Calculated properties

## BaSrAg2P2 in P-3m1
PET-MAD-S 1.6 (machine-learned potential) results
remark: without LO-TO splitting
maximum zone-center phonon frequency (no LO-TO splitting): 222 cm-1

## Al3W2Zr4C3 in C2/c
DFT (r2SCAN) results
E_f: -0.60 eV/atom

## (113)-oriented W3NbTa6 surface in P21/m
DFT (r2SCAN) results
work function φ: 4.82 eV

## kagome iron monostannide
DFT (r2SCAN) results
V_zz(Fe): -3.99 ×10²¹ V/m²
asymmetry parameter of the electric field gradient at Fe: 0.61